According to GGA-PBEsol, tetragonal PdO [P4_2/mmc] has an average linear thermal expansion coefficient at 300 K of 5.218 ppm/K, a mode-averaged Grüneisen parameter at T = 300 K of 1.058, a heat capacity at 300 K under constant pressure of 38.44 J/(mol K) and an entropy at 298.15 K of 40.70 J/(mol K). Measurements on PdO (P42/mmc) find a linear thermal expansion coefficient of 7.7 10⁻⁶/K (tetragonal, along c, 293 to 1023 K), a heat capacity of 31.4 J/(mol K) (298 K) and a standard entropy of 39.3 J/(mol K) (298 K).
According to PET-OMAD-S (machine-learned potential), monoclinic Ga4As3P [Cm] has an average linear thermal expansion coefficient at 300 K of 5.647 ppm/K, a mode-averaged Grüneisen parameter at T = 300 K of 0.654, a heat capacity at 300 K under constant pressure of 184.80 J/(mol K) and an entropy at 298.15 K of 258.88 J/(mol K).